Ti4GeC2Sb (P-6m2, no. 187); DFT-r2SCAN; absorptive part of the interband relative permittivity at 3 eV 12; absorptive part of the interband relative permittivity at 5 eV 12
HfTiZn2 (P4/mmm, no. 123); DFT-r2SCAN; D(EF) 0.42 per eV per atom
CaGd4O7 (P-1, no. 2); DFT-HSE06 (remark: the magnetic order is undecided); net spin moment 0.29 μB per atom
Zn2(PO4)(OH) (Pnnm, no. 58); DFT-r2SCAN; theoretical direct band gap 4.04 eV
Fe2(PO4)3 (R-3c, no. 167); r2SCAN+U; vibrational contribution to the free energy at 50 K 80 meV/atom; vibrational contribution to the free energy at 100 K 78 meV/atom; vibrational contribution to the free energy at 200 K 68 meV/atom; vibrational contribution to the free energy at 298 K 51 meV/atom; vibrational contribution to the free energy at 600 K -34 meV/atom; vibrational contribution to the free energy at 1000 K -200 meV/atom
TiWNi14 (P4/mmm, no. 123); r2SCAN + SOC; spin magnetisation 0.31 T
InAlSSe (Pm, no. 6); vdW-DF2; V/N 28.5 A^3/atom
Hf2TlC (P63/mmc); DFT-r2SCAN; energy below which phonons contribute half of the electrical resistivity at 77 K 13 meV
PtCu8Au2 (Immm, no. 71); DFT-r2SCAN; mean Bader effective charge QB of Pt -0.74 e; mean Bader effective charge QB of Cu 0.20 e; mean Bader effective charge QB of Au -0.45 e
alpha-O (C2/m, no. 12), at 1.5 GPa; rev-vdW-DF2; lowest zone-centre optic mode frequency (negative when imaginary) 30.62 1/cm
Rb3PaSe4 (Cmmm); r2SCAN+rVV10 shifted to the HSE06 gap; theoretical energy difference ΔE (absorption onset minus band gap) 0.36 eV; photon energy hν at the 10 per micron onset of direct absorption 3.08 eV; direct contribution to the absorption coefficient at 589 nm 0.00 per μm; maximum theoretical PV efficiency for a 0.5-micrometer-thick absorber (direct absorption only) 9.7 %
CsCuSe (Cmcm, no. 63), -1.2% uniaxial strain along [100]; DFT-r2SCAN; static εr 6.9
Ca5P8 (C2/m); DFT-r2SCAN (remark: without LO-TO splitting); highest Γ-point phonon frequency 467 1/cm
Sc3HfAl8 (R3m); DFT-r2SCAN; plasma energy 3.27 eV; rms Fermi velocity ⟨v_F²⟩^(1/2) 4.38 ×10⁵ m/s; ρλ 21.1 ×10⁻¹⁶ Ω m²; ωp,min 2.82 eV; maximum plasma frequency 3.48 eV; resistivity–mean free path product along the best axis 18.9 ×10⁻¹⁶ Ω m²
Mg5MnS6 (C2/m, no. 12); DFT-HSE06; theoretical VBM–CBM gap 3.46 eV
In4GaP3Sb2 (R3m, no. 160), +1.6% biaxial strain in the (11-20) plane, other dimensions held; BLYP+D3; energy relative to the unstrained structure 5.110 meV/atom; mean biaxial stress (tension positive) 1.629 GPa